Computed values

With PBEsol, we obtain for AlGa2InO6 in R3, No. 146 (-1.2% equibiaxial strain in (0001)) an ε(0) of 13.

Calculations on Al2RhTi in P-6m2, No. 187 with PBEsol yield a cell volume per atom of 15 Å^3/atom.

With LDA, we obtain for the (110) fcc cobalt surface (thickness t = 3.7 Å) a magnetic moment of 1.8 Bohr magnetons per atom.

Calculations on BaCuFeO3 in C2/c, No. 15 with r2SCAN yield a heat of formation of -1.8 eV/atom.

With PET-OMat-S (machine-learned potential), we obtain for Ge2NiPd2Ru in P-4m2, No. 115 a bulk elastic modulus of 157 GPa.

Calculations on Na2Ca(CO3)2 in P1 with PBEsol yield a magnetic moment of 0.0 Bohr magnetons per atom.

Calculations on F6K2MgZn in Fm-3m, No. 225 with PBEsol yield a vt (polycrystal) of 3.378 km/s and a θD^el of 476.1 K.

With PBE, we obtain for CsZr2N3 in I4/mmm a heat of formation of -1.2 eV/atom.

With PBEsol+DMFT at 600 K, we obtain for LaTiO3 (lanthanum titanium trioxide) in R-3c, No. 167 (double counting: following, kelvin: 600) a magnetic-ion contribution to the states at the poorer edge of the DMFT gap (0 if there is no gap or a wide band sets it) of 0.0 %.

Calculations on CdCu3InZn in R3m, No. 160 with r2SCAN yield a heat of formation of -0.1 eV/atom.

With PBEsol against the same mixture, we obtain for half-Heusler PtSbSc (compare: mixture) a PBEsol decomposition energy ΔE_decomp (compound minus competing-phase mixture) of -235 meV atom⁻¹.

Calculations on K3O7PW in C2/m, No. 12 with r2SCAN yield a magnetic moment of 0.0 Bohr magnetons per atom.

Calculations on ordered Sr0.75Ca0.25Br2 in Pm-3m, No. 221 with r²SCAN+rVV10 yield a volumetric mass density of 4.04 g/cm^3, a formation energy with respect to competing phases of 37 meV atom⁻¹ and an E_coh per atom of 4.01 eV/atom.

With PBEsol, we obtain for NbTa2CN2 in P-6m2 a heat of formation of -1.0 eV/atom.

With HSE06, we obtain for Cu3LaSe3 in P-31m, No. 162 a heat of formation of -1.0 eV/atom.

Calculations on Cl4CsTi in Cmcm, No. 63 with r²SCAN+U+rVV10 yield a largest atomic magnetic moment of 0.82 μB, a magnetic polarization J of 0.00 T and an E(lowest non-FM order) − E(FM) of -19 meV per magnetic atom.